Computed values

* TiMo2TaSi4 in Pmm2, +3% uniaxial strain along [010], other dimensions held: DFT-PBEsol frequency of the lowest Γ-point optical mode (negative values denote imaginary frequencies) 100.2 1/cm
* W3MoS5Se3 in P3m1, +0.8% uniaxial strain along [11-20]: CHGNet 0.3.0+D3(BJ) (machine-learned potential) frequency of the lowest Γ-point optical mode (negative values denote imaginary frequencies) 12.23 1/cm
* Zn₂Pb₃Te₅ in I4̄m2: PET-OMAD-S+D3(BJ) (machine-learned potential) frequency of the lowest Γ-point optical mode (negative values denote imaginary frequencies) -32.07 1/cm
* Al₄N₃P in Pm, +3% biaxial strain in the (001) plane: PET-OMAD-S (machine-learned potential) frequency of the lowest Γ-point optical mode (negative values denote imaginary frequencies) 164.6 1/cm
* TiRu₄Al₃ in P4/mmm: PET-OMat-S (machine-learned potential) frequency of the lowest Γ-point optical mode (negative values denote imaginary frequencies) 113.5 1/cm
* InGa₃P₃Sb in P3m1: DFT-r2SCAN frequency of the lowest Γ-point optical mode (negative values denote imaginary frequencies) 45.31 1/cm, directionally averaged lattice thermal conductivity κL at room temperature 24.67 W/(m·K), κph(300 K) perpendicular to the c axis 27.72 W/(m·K), Tr(κL)/3 at room temperature with zero isotopic mass variance 25.27 W/(m·K)
* Ba₂Au₂CoO₂Se₂ in I4/mmm: DFT-r2SCAN (remark: doubtful) frequency of the lowest Γ-point optical mode (negative values denote imaginary frequencies) -61.73 1/cm
* zirconium orthogermanate (ZrGeO₄) in Cmmm, -3% biaxial strain in the (001) plane: DFT-r2SCAN frequency of the lowest Γ-point optical mode (negative values denote imaginary frequencies) 82.13 1/cm, mean high-frequency relative permittivity 4.461, static refractive index n(0) averaged over directions 2.112
* CaPtGa₆ in P4/mmm: MACE-MPA-0 (machine-learned potential) frequency of the lowest Γ-point optical mode (negative values denote imaginary frequencies) 44.89 1/cm
* HfTaW₂Si₂ in Fmm2: MACE-MPA-0 (machine-learned potential) frequency of the lowest Γ-point optical mode (negative values denote imaginary frequencies) 84.21 1/cm
* Pb₂Zn₂Se₃Te in Cm: DFT-r2SCAN frequency of the lowest Γ-point optical mode (negative values denote imaginary frequencies) 34.00 1/cm
* Sc4Zn3Mg in R-3m: DFT-PBEsol frequency of the lowest Γ-point optical mode (negative values denote imaginary frequencies) 85.26 1/cm, e-ph resistivity at room temperature (I ∥ ab) 41.82 μΩ-cm, phonon contribution to the c-axis resistivity at room temperature 39.77 μΩ-cm, dimensionless electron–phonon coupling λel-ph 0.281, electronic mean free path ℓ at room temperature 3.975 nm
* Au₃Cu₅ in Cmmm, -1.2% biaxial strain in the (001) plane: DFT-PBEsol frequency of the lowest Γ-point optical mode (negative values denote imaginary frequencies) 60.21 1/cm
* Ag₂ZnSiO₄ in Pc, +3% biaxial strain in the (001) plane: PET-MAD-S 1.6 (machine-learned potential) frequency of the lowest Γ-point optical mode (negative values denote imaginary frequencies) 40.92 1/cm
* MnGaSi in I4/mmm: HISS frequency of the lowest Γ-point optical mode (negative values denote imaginary frequencies) 95.84 1/cm
* wakefieldite (yttrium vanadate): DFT-r2SCAN frequency of the lowest Γ-point optical mode (negative values denote imaginary frequencies) 92.42 1/cm, mean high-frequency relative permittivity 3.963, static refractive index n(0) averaged over directions 1.991, double refraction (ne − no) 0.189; vs measured: refractive index = 1.98 (zircon type, at 589 nm, synthetic), size of the birefringence = 0.23 (tetragonal, single crystal, at 589 nm)
* copper zinc tin sulphide (Cu₂ZnSnS₄) in I4̄, +3% uniaxial strain along [001], other dimensions held: DFT-PBEsol frequency of the lowest Γ-point optical mode (negative values denote imaginary frequencies) 80.10 1/cm
* PbSn₂S₂Se in Cmc2₁: PET-MAD-S 1.6 (machine-learned potential) frequency of the lowest Γ-point optical mode (negative values denote imaginary frequencies) 18.12 1/cm
* MgCdHg₃S₅ in R3m: PET-MAD-S 1.6 (machine-learned potential) frequency of the lowest Γ-point optical mode (negative values denote imaginary frequencies) 18.65 1/cm
* LaLiBi2 in P4/nmm: DFT-r2SCAN frequency of the lowest Γ-point optical mode (negative values denote imaginary frequencies) 42.46 1/cm
* CsK₂Ag₃Sb₂ in R3̄m: DFT-PBEsol frequency of the lowest Γ-point optical mode (negative values denote imaginary frequencies) 48.27 1/cm
* CaOCl in C2/m: PBEsol+D3 frequency of the lowest Γ-point optical mode (negative values denote imaginary frequencies) 101.6 1/cm
* Ag4Al in Immm: PET-MAD-S 1.6 (machine-learned potential) frequency of the lowest Γ-point optical mode (negative values denote imaginary frequencies) 51.51 1/cm
* ScLuTe₃ in Cmc2₁: rVV10 frequency of the lowest Γ-point optical mode (negative values denote imaginary frequencies) 37.33 1/cm
* YPdMgGe₂ in I4̄m2: DFT-r2SCAN frequency of the lowest Γ-point optical mode (negative values denote imaginary frequencies) 88.82 1/cm
* BiScCl6 in R-3: DFT-PBEsol frequency of the lowest Γ-point optical mode (negative values denote imaginary frequencies) 61.60 1/cm
* ZrTiGe in P6̄2m: MACE-MPA-0 (machine-learned potential) frequency of the lowest Γ-point optical mode (negative values denote imaginary frequencies) 120.0 1/cm
* HgZn₂CdSSe₃ in Cm, -0.75% biaxial strain in the (001) plane: DFT-r2SCAN frequency of the lowest Γ-point optical mode (negative values denote imaginary frequencies) 23.36 1/cm
* Sc3Al2GaN6 in P3m1: DFT-r2SCAN frequency of the lowest Γ-point optical mode (negative values denote imaginary frequencies) 79.10 1/cm, directionally averaged lattice thermal conductivity κL at room temperature 42.34 W/(m·K), κph(300 K) perpendicular to the c axis 52.67 W/(m·K), Tr(κL)/3 at room temperature with zero isotopic mass variance 42.76 W/(m·K)
* Cu3AsS4 in P-43m, +1% biaxial strain in the (111) plane: DFT-PBEsol frequency of the lowest Γ-point optical mode (negative values denote imaginary frequencies) 80.07 1/cm
* SrAg2Se2 in I4/mmm: SevenNet-0 (machine-learned potential) frequency of the lowest Γ-point optical mode (negative values denote imaginary frequencies) 45.17 1/cm
* CaMg2NSb in P4/mmm: DFT-PBEsol frequency of the lowest Γ-point optical mode (negative values denote imaginary frequencies) 80.05 1/cm